Hf3Sn (space group Cmcm) by r2SCAN, with independent particles => film's extinction coefficient k at 365 nm 2.46, film's refractive index n at 365 nm 2.56
Pd3Mg2Sb (space group P-3m1) by r2SCAN, with independent particles => film's extinction coefficient k at 365 nm 2.21, film's refractive index n at 365 nm 1.96